Calculated properties

BaRuSb₂ (No. 63) by r2SCAN+rVV10 => volume-specific absorption cross-section σ_abs/V of a small sphere in H₂O (400–700 nm) 21 μm²/μm³, volume-specific absorption cross-section σ_abs/V of a small sphere in H₂O (700–1350 nm) 10 μm²/μm³
YPdPt₂Ga₂ (No. 164) by r2SCAN => volume-specific absorption cross-section σ_abs/V of a small sphere in H₂O (400–700 nm) 23 μm²/μm³, volume-specific absorption cross-section σ_abs/V of a small sphere in H₂O (700–1350 nm) 4.7 μm²/μm³
ScGaSi (No. 12) by r2SCAN => volume-specific absorption cross-section σ_abs/V of a small sphere in H₂O (400–700 nm) 12 μm²/μm³, volume-specific absorption cross-section σ_abs/V of a small sphere in H₂O (700–1350 nm) 4.3 μm²/μm³
BaPt₂Si (No. 62) by r2SCAN => volume-specific absorption cross-section σ_abs/V of a small sphere in H₂O (400–700 nm) 19 μm²/μm³, volume-specific absorption cross-section σ_abs/V of a small sphere in H₂O (700–1350 nm) 6.1 μm²/μm³
TiMnP (No. 189) by r2SCAN => volume-specific absorption cross-section σ_abs/V of a small sphere in H₂O (400–700 nm) 14 μm²/μm³, volume-specific absorption cross-section σ_abs/V of a small sphere in H₂O (700–1350 nm) 4.4 μm²/μm³
AgGa₈Al₅ (No. 82) by r2SCAN => volume-specific absorption cross-section σ_abs/V of a small sphere in H₂O (400–700 nm) 5.5 μm²/μm³, volume-specific absorption cross-section σ_abs/V of a small sphere in H₂O (700–1350 nm) 1.8 μm²/μm³
MoFe₂ (No. 227) by r2SCAN => volume-specific absorption cross-section σ_abs/V of a small sphere in H₂O (400–700 nm) 9.5 μm²/μm³, volume-specific absorption cross-section σ_abs/V of a small sphere in H₂O (700–1350 nm) 3.7 μm²/μm³
La₃Mg₂Zn (No. 65) by r2SCAN => volume-specific absorption cross-section σ_abs/V of a small sphere in H₂O (400–700 nm) 20 μm²/μm³, volume-specific absorption cross-section σ_abs/V of a small sphere in H₂O (700–1350 nm) 4.6 μm²/μm³
CaMgRhGe₂ (No. 119) by r2SCAN => volume-specific absorption cross-section σ_abs/V of a small sphere in H₂O (400–700 nm) 19 μm²/μm³, volume-specific absorption cross-section σ_abs/V of a small sphere in H₂O (700–1350 nm) 9.7 μm²/μm³
Ga₁₂Al₆Ge (No. 148) by r2SCAN => volume-specific absorption cross-section σ_abs/V of a small sphere in H₂O (400–700 nm) 6.5 μm²/μm³, volume-specific absorption cross-section σ_abs/V of a small sphere in H₂O (700–1350 nm) 1.4 μm²/μm³
Y₃Ni₄B₄C₃ (No. 139) by r2SCAN => volume-specific absorption cross-section σ_abs/V of a small sphere in H₂O (400–700 nm) 17 μm²/μm³, volume-specific absorption cross-section σ_abs/V of a small sphere in H₂O (700–1350 nm) 6.7 μm²/μm³
KY₂Ti₂O₅S₂ (No. 123) by r2SCAN => volume-specific absorption cross-section σ_abs/V of a small sphere in H₂O (400–700 nm) 0.91 μm²/μm³, volume-specific absorption cross-section σ_abs/V of a small sphere in H₂O (700–1350 nm) 4.8 μm²/μm³